DFT results

According to rVV10, rock-salt indium phosphide has a volume of the conventional unit cell (Z = 4) of 174.1 Å³.
At the GGA-PBEsol level, paraelectric lithium niobate shows a volume of the conventional unit cell (hexagonal axes) of 316.5 Å³ and a number of atoms in the cell of 30.
According to SG4, CuAlS2 [Pmn21] has a volume of the conventional unit cell (Z = 2) of 144.5 Å³.
According to r²SCAN, NaTl2 [I4/mmm] has a volume of the conventional unit cell of 167.8 Å³ and a number of atoms in the cell of 6.
According to HSE06+D3, PS3F [Pc] has a volume of the conventional unit cell of 240.0 Å³ and a number of atoms in the cell of 10.
At the GGA-PBE level, Nd2Cu9Mn3P7 [Pm] shows a volume of the conventional unit cell of 304.9 Å³, a number of atoms in the cell of 21 and a volume per atom of 14.52 Å³.
At the MS-PBEl level, SnC [P42/mnm] shows a volume of the conventional unit cell of 137.1 Å³, a number of formula units Z of 4 and a volume per atom of 17.14 Å³.
According to r²SCAN, Ti7C2N5 [C2/m] has a volume of the conventional unit cell of 271.7 Å³ and a number of atoms in the cell of 28.
At the r²SCAN level, Ba8Pd5Ag [I-4] shows a volume of the conventional unit cell of 968.2 Å³ and a number of formula units Z of 2.
According to r²SCAN, AuGa2 [P-3m1] has a volume of the conventional unit cell of 53.76 Å³ and a number of formula units Z of 1.
According to rev-vdW-DF2, Mg3In2As4 [P-42m] has a volume of the conventional unit cell (9 atoms) of 237.2 Å³ and a volume per atom of 26.35 Å³.
According to EAM (force field), TiW4 [R-3m] has a volume of the conventional unit cell (hexagonal axes, Z = 3) of 243.8 Å³ and a volume per atom of 16.25 Å³.